Computed values

## orthorhombic Am4Pd3Au (Pmm2)
DFT (r2SCAN) results
heat of formation: -0.69 eV/atom

## rhombohedral NaSnSb (R3m)
PET-OMat-S+D3(BJ) (machine-learned potential) results
heat of formation: -0.25 eV/atom